Calculated properties

crystal & space group & method & DOS at the Fermi level [per eV per atom] \\
\hline
La6Ag5Al & Cmmm & DFT-r2SCAN & 0.81 \\
cubic K$_{2}$Ir$_{3}$O$_{9}$ & I23 & DFT-r2SCAN & 0.23 \\
orthorhombic MgZnSi & Pnma & DFT-r2SCAN & 0.22 \\
rhombohedral V$_{2}$IrN & R3m & DFT-r2SCAN & 0.73 \\
tetragonal SrLa$_{2}$YFe & P4/mmm & DFT-r2SCAN & 0.75 \\
tetragonal LiScTl$_{2}$ & P4/mmm & DFT-r2SCAN & 0.45 \\
Hf6CoGe2 & P-62m & DFT-r2SCAN & 0.87 \\
tetragonal Mg$_{3}$ZrIr$_{4}$ & P4/mmm & DFT-r2SCAN & 0.32 \\
CaY5Ag6 & Cmmm & DFT-r2SCAN & 0.60 \\
orthorhombic La$_{2}$PtAgGe$_{4}$ & Amm2 & DFT-r2SCAN & 0.33 \\
LaAu2Sn2 & P21/m & DFT-r2SCAN & 0.37 \\
monoclinic Y$_{4}$Au$_{2}$In$_{5}$ & P2/m & DFT-r2SCAN & 0.56 \\
orthorhombic Ba$_{3}$Zn$_{3}$Al & Cmcm & DFT-r2SCAN & 0.51 \\
cubic Cs$_{4}$NaCd$_{3}$F$_{12}$ & Im-3m & DFT-r2SCAN & 0.33 \\
orthorhombic Y$_{11}$Rh$_{4}$In$_{9}$ & Cmmm & DFT-r2SCAN & 0.50 \\
hexagonal InTi$_{4}$N$_{2}$S & P-6m2 & DFT-r2SCAN & 0.52 \\
rhombohedral Y$_{2}$SnSe & R-3m & r²SCAN+rVV10 & 0.24 \\
tetragonal Ti$_{2}$NiIr$_{2}$AuAl$_{2}$ & P-4m2 & DFT-r2SCAN & 0.31 \\
tetragonal SrZrBi & P4/nmm & r²SCAN+rVV10 & 0.33 \\
monoclinic La$_{4}$GeTe$_{2}$Se & P2/m & r²SCAN+rVV10 & 0.44 \\
rhombohedral Y$_{3}$Fe$_{6}$CoNi$_{2}$ & R-3m & DFT-r2SCAN & 0.57 \\
orthorhombic La$_{5}$Ge$_{4}$ & Pnma & DFT-r2SCAN & 0.29 \\
orthorhombic Ca$_{2}$Zn$_{2}$Ga & Immm & DFT-r2SCAN & 0.38 \\
orthorhombic HfZn$_{16}$ & Cmcm & DFT-r2SCAN & 0.22 \\